Calculated properties

When Sc2La2SrO7 (space group I4/mmm) is calculated with r2SCAN shifted to the HSE06 gap, the static refractive index n(0) is 2.01, the high-frequency dielectric constant is 4.02, the optical constant n at 589 nm is 2.04, the Δn (long-wavelength limit) is 0.033, the birefringence value (Δn) at λ = 589 nm is 0.033 and the V_d is 39.
We ran HSE06 on SrCs2I4 (space group C2/m) and found that its computed lowest direct bandgap is 4.69 eV, its computed energy gap including spin-orbit interaction is 4.23 eV and its computed smallest direct gap including spin–orbit coupling (SOC) is 4.44 eV.
We ran r²SCAN on IrZn (space group P-6m2) and found that its number of electrons in occupied 5d states per Ir atom is 8.3, its iridium 5d band centre (filled states only, Fermi level at zero) is -2.92 eV, its number of electrons in occupied 3d states per Zn atom is 10 and its zinc 3d band centre (filled states only, Fermi level at zero) is -7.38 eV.
When Hf4Zr3SbO16 (space group P1) is calculated with r²SCAN, the bulk modulus B_0 is 173 GPa.
We ran r²SCAN on AlRhSc2 (space group Fm-3m) and found that its Sc 3d projected DOS at the Fermi level (states/eV per Sc atom) is 0.49, its Rh 4d projected DOS at the Fermi level (states/eV per Rh atom) is 0.44 and its Al 3p projected DOS at the Fermi level (states/eV per Al atom) is 0.32.
We ran r²SCAN on AmLa3O7 (space group Cmcm) and found that its VB effective density of states at 300 K is 8.4e+19 cm^-3, its spacing between the uppermost valence band and the next one of like spin is 0.01 eV and its energy separation between the spin-up and spin-down valence-band maxima is 0.53 eV.
We ran r2SCAN+U on SrCo3(CO3)4 (space group R3) (at 600 K) and found that its constant-volume volumetric heat capacity ρc_v is 3.22 MJ/(m³ K).
When TaAs (space group I41md) is calculated with PBEsol, the V/N is 17.0 A^3/atom.
We ran r2SCAN+rVV10 on the barium trisulfide (100) (P-421m)/tungsten diselenide (0001) (P63/mmc) interface and found that its work of separation W_sep is 0.245 J/m2, its shortest distance across the interface is 3.10 Å and its interface dipole barrier is 0.0513 eV.
We ran r²SCAN on BeGeAs2 (space group I-42d) and found that its Fröhlich-model mass m* of valence-band holes is 0.35 m_e and its m_e* (Fröhlich model) is 0.33 m_e.
We ran r2SCAN+U on CuFeP2O8 (space group P1) and found that its average Bader charge of Cu is 1.45 e, its average Bader charge of Fe is 2.07 e, its average Bader charge of P is 3.89 e and its average Bader charge of O is -1.41 e.
We ran r2SCAN+U on V2P3O10 (space group P21/m) and found that its elastic modulus c11 is 189 GPa, its elastic modulus c12 is 78.6 GPa, its elastic modulus c13 is 97.2 GPa, its elastic modulus c22 is 193 GPa, its elastic modulus c23 is 62.4 GPa and its elastic modulus c33 is 276 GPa.
When YGaCu2O2Se2 (space group P4mm) is calculated with r²SCAN, the density of states within about 0.2 eV of the Fermi energy is 0.259 states/eV per atom.
We ran r²SCAN on Sc6As2P3S (space group C2/m) and found that its V/N is 19.2 A^3/atom.
When NiBaSb2 (space group Cmcm) is calculated with r2SCAN+rVV10, the heat of formation is -0.74 eV/atom.
When AgYTe2 (space group P-3m1) is calculated with r²SCAN, the hole effective mass m_h* harmonically averaged over directions is 0.256 m_e.